According to DFT (r2SCAN), TiCu on F-terminated diamond(110) has an interface energy E_int of -4.68 J/m².

According to DFT (r2SCAN), RhBi on SiGe(110) has an interface energy E_int of -0.64 J/m².

According to DFT (r2SCAN), Tl on 4H-SiC(0001) has an interface energy E_int of 2.36 J/m².

According to DFT (r2SCAN), the diamond(111)/Bi interface has an interface energy E_int of 3.81 J/m².

According to DFT (r2SCAN), the diamond(001)/YRh₂ interface has an interface energy E_int of 3.78 J/m².

At the DFT (r2SCAN) level, the Si(001)/Y₅Si₃ interface, with Cl segregated at the interface shows an interface energy E_int of -0.43 J/m².

At the DFT (r2SCAN) level, the Si(001)/Ir₂Si interface, with Mg segregated at the interface shows an interface energy E_int of -0.21 J/m².

According to DFT (r2SCAN), the Ge(111)/Mo₂B interface has an interface energy E_int of 1.41 J/m².

At the DFT (r2SCAN) level, PtGe on GaSb(001) shows an interface energy E_int of 0.40 J/m².

At the DFT (r2SCAN) level, the 3C-SiC(110)/GdB₂ interface shows an interface energy E_int of 1.99 J/m².

At the DFT (r2SCAN) level, the AlGaN₂(000-1)/PdCu₃ interface shows an interface energy E_int of 1.79 J/m².

According to DFT (r2SCAN), RhSi on BeTe(001) has an interface energy E_int of 1.54 J/m².

At the DFT (r2SCAN) level, the GaN(000-1)/ScSi interface shows an interface energy E_int of -0.51 J/m².

At the DFT (r2SCAN) level, the InAs(001)/LaSn₃ interface shows an interface energy E_int of -0.07 J/m².

According to DFT (r2SCAN), PtSn on InGaAs2(001) has an interface energy E_int of 0.90 J/m².

At the DFT (r2SCAN) level, the GaAs(001)/NiAs₂ interface shows an interface energy E_int of 1.09 J/m².

At the DFT (r2SCAN) level, the Ge(001)/Au₅Sn interface shows an interface energy E_int of 0.35 J/m².

According to DFT (r2SCAN), the Ge(001)/PtGe interface has an interface energy E_int of 0.80 J/m².

At the DFT (r2SCAN) level, the SiGe(110)/YSi interface shows an interface energy E_int of 0.71 J/m².

At the DFT (r2SCAN) level, Pt5Ga3 on InGaAs2(110) shows an interface energy E_int of 0.55 J/m².

At the DFT (r2SCAN) level, the 4H-SiC(0001)/PtZn interface shows an interface energy E_int of 1.27 J/m².

According to DFT (r2SCAN), Ag3Sn on CdS(0001) has an interface energy E_int of 0.57 J/m².

At the DFT (r2SCAN) level, ZrSi2 on GaN(000-1) shows an interface energy E_int of 0.06 J/m².

At the DFT (r2SCAN) level, the AlN(10-10)/HfOs interface shows an interface energy E_int of 2.52 J/m².